Crystal; Space group; Case; Functional; Result
Ag2MgSiSe3S; Cm; substitutional fluorine on the sulfur site (F(S)); DFT-HSE06; "transition level above valence band (+1/-1) 1.32 eV; transition level below conduction band (+1/-1) 0.58 eV"
CdAlSbS; R3m; sulfur on the antimony site (S(Sb)); DFT-HSE06; "transition level above valence band (+1/0) 1.02 eV; transition level below conduction band (+1/0) 0.02 eV"